Simulation summary

Ti2Rh3 [I4/mmm] by DFT-r2SCAN → Vzz(Ti) 1.78 ×10²¹ V/m², Ti-site field-gradient asymmetry parameter 0.00, magnitude of CQ(Ti) 10.6 MHz, highest NQR transition frequency for Ti 2.28 MHz
FrYSe2 [No. 166] by r2SCAN+rVV10 → Vzz(Fr) -39.0 ×10²¹ V/m², Fr-site field-gradient asymmetry parameter 0.00, Vzz(Y) 1.60 ×10²¹ V/m², Y-site field-gradient asymmetry parameter 0.00, Vzz(Se) -0.35 ×10²¹ V/m², Se-site field-gradient asymmetry parameter 0.00
SrPb2S3 [Immm] by r2SCAN+rVV10 → Vzz(Sr) -0.46 ×10²¹ V/m², Sr-site field-gradient asymmetry parameter 0.08, magnitude of CQ(Sr) 3.37 MHz, highest NQR transition frequency for Sr 0.561 MHz, Vzz(Pb) -2.42 ×10²¹ V/m², Pb-site field-gradient asymmetry parameter 0.01
RbLi2SbS4 [No. 121] by r2SCAN+rVV10 → Vzz(S) 19.3 ×10²¹ V/m², S-site field-gradient asymmetry parameter 0.21, magnitude of CQ(S) 32.4 MHz, highest NQR transition frequency for S 16.3 MHz
CaRhIn [No. 189] by DFT-r2SCAN → Vzz(Ca) -1.06 ×10²¹ V/m², Ca-site field-gradient asymmetry parameter 0.15, magnitude of CQ(Ca) 1.05 MHz, highest NQR transition frequency for Ca 0.224 MHz, Vzz(In) -2.14 ×10²¹ V/m², In-site field-gradient asymmetry parameter 0.28
CsCeS2F [No. 11] by r2SCAN+rVV10 → Vzz(Cs) -3.72 ×10²¹ V/m², Cs-site field-gradient asymmetry parameter 0.03, magnitude of CQ(Cs) 0.308 MHz, highest NQR transition frequency for Cs 0.066 MHz, Vzz(Ce) 10.4 ×10²¹ V/m², Ce-site field-gradient asymmetry parameter 0.18
ScMnAu4 [No. 123] by DFT-r2SCAN → Vzz(Sc) -0.26 ×10²¹ V/m², Sc-site field-gradient asymmetry parameter 0.00, magnitude of CQ(Sc) 1.39 MHz, highest NQR transition frequency for Sc 0.299 MHz, Vzz(Mn) -0.70 ×10²¹ V/m², Mn-site field-gradient asymmetry parameter 0.00
Cu5Ge2Se7 [C2] by DFT-r2SCAN → Vzz(Ge) 5.28 ×10²¹ V/m², Ge-site field-gradient asymmetry parameter 0.08, magnitude of CQ(Ge) 25.0 MHz, highest NQR transition frequency for Ge 4.17 MHz
SrCaRhSi [No. 160] by r2SCAN+rVV10 → Vzz(Sr) -3.83 ×10²¹ V/m², Sr-site field-gradient asymmetry parameter 0.00, magnitude of CQ(Sr) 28.3 MHz, highest NQR transition frequency for Sr 4.71 MHz, Vzz(Ca) -0.16 ×10²¹ V/m², Ca-site field-gradient asymmetry parameter 0.00
Ag2AuGa8 [No. 12] by DFT-r2SCAN → Vzz(Ag) 2.22 ×10²¹ V/m²
Ti2NiAl3 [No. 194] by DFT-r2SCAN → Vzz(Ti) -0.94 ×10²¹ V/m², Ti-site field-gradient asymmetry parameter 0.00, magnitude of CQ(Ti) 5.62 MHz, highest NQR transition frequency for Ti 1.20 MHz, Vzz(Ni) 1.10 ×10²¹ V/m², Ni-site field-gradient asymmetry parameter 0.00
K4Ge9O20 [No. 88] by DFT-r2SCAN → Vzz(K) -2.82 ×10²¹ V/m², K-site field-gradient asymmetry parameter 0.08, magnitude of CQ(K) 4.11 MHz, highest NQR transition frequency for K 2.06 MHz
BiCoSe [No. 31] by DFT-r2SCAN → Vzz(Bi) 81.1 ×10²¹ V/m², Bi-site field-gradient asymmetry parameter 0.47, magnitude of CQ(Bi) 828 MHz, highest NQR transition frequency for Bi 135 MHz, Vzz(Co) -1.01 ×10²¹ V/m², Co-site field-gradient asymmetry parameter 0.65
VMoPd4 [P4/mmm] by DFT-r2SCAN → Vzz(V) 3.01 ×10²¹ V/m², V-site field-gradient asymmetry parameter 0.08, magnitude of CQ(V) 3.78 MHz, highest NQR transition frequency for V 0.810 MHz
MgMn2F6 [P42/mnm] by r2SCAN+U → Vzz(Mg) 0.65 ×10²¹ V/m², Mg-site field-gradient asymmetry parameter 0.38, magnitude of CQ(Mg) 3.15 MHz, highest NQR transition frequency for Mg 0.920 MHz, Vzz(Mn) 2.60 ×10²¹ V/m², Mn-site field-gradient asymmetry parameter 0.02
CsI2 [No. 139] by r2SCAN+rVV10 → Vzz(Cs) 2.12 ×10²¹ V/m², Cs-site field-gradient asymmetry parameter 0.00, magnitude of CQ(Cs) 0.176 MHz, highest NQR transition frequency for Cs 0.038 MHz
CoAuSb6 [No. 12] by r2SCAN+rVV10 → Vzz(Co) -1.46 ×10²¹ V/m², Co-site field-gradient asymmetry parameter 0.72, magnitude of CQ(Co) 14.8 MHz, highest NQR transition frequency for Co 3.00 MHz
Sr3(BO3)2 [Pnnm] by DFT-r2SCAN → Vzz(B) 2.69 ×10²¹ V/m², B-site field-gradient asymmetry parameter 0.05, magnitude of CQ(B) 2.64 MHz, highest NQR transition frequency for B 1.32 MHz
lead(IV) oxide [No. 141] by DFT-r2SCAN → Vzz(Pb) -10.6 ×10²¹ V/m², Pb-site field-gradient asymmetry parameter 0.00, Vzz(O) -12.6 ×10²¹ V/m², O-site field-gradient asymmetry parameter 0.25, magnitude of CQ(O) 7.80 MHz, highest NQR transition frequency for O 2.31 MHz
TiNb14Mo [Cmmm] by DFT-r2SCAN → Vzz(Ti) -0.52 ×10²¹ V/m², Ti-site field-gradient asymmetry parameter 0.11, magnitude of CQ(Ti) 3.09 MHz, highest NQR transition frequency for Ti 0.661 MHz, Vzz(Mo) -1.16 ×10²¹ V/m², Mo-site field-gradient asymmetry parameter 0.14
CaBi2RuO8 [P2/m] by DFT-r2SCAN → Vzz(Ca) 4.76 ×10²¹ V/m², Ca-site field-gradient asymmetry parameter 0.27, magnitude of CQ(Ca) 4.69 MHz, highest NQR transition frequency for Ca 0.998 MHz, Vzz(Bi) 19.8 ×10²¹ V/m²
Sr2Cu3SnGe4 [No. 115] by DFT-r2SCAN → Vzz(Sr) 2.54 ×10²¹ V/m², Sr-site field-gradient asymmetry parameter 0.77, magnitude of CQ(Sr) 18.7 MHz, highest NQR transition frequency for Sr 2.97 MHz, Vzz(Sn) -8.52 ×10²¹ V/m², Sn-site field-gradient asymmetry parameter 0.00
PaIO6 [No. 148] by DFT-r2SCAN → Vzz(Pa) -8.14 ×10²¹ V/m², Pa-site field-gradient asymmetry parameter 0.00, Vzz(I) -0.48 ×10²¹ V/m², I-site field-gradient asymmetry parameter 0.00, magnitude of CQ(I) 7.98 MHz, highest NQR transition frequency for I 2.40 MHz
SrNi2P3 [No. 14] by DFT-r2SCAN → Vzz(Sr) -7.80 ×10²¹ V/m², Sr-site field-gradient asymmetry parameter 0.19, magnitude of CQ(Sr) 57.5 MHz, highest NQR transition frequency for Sr 9.55 MHz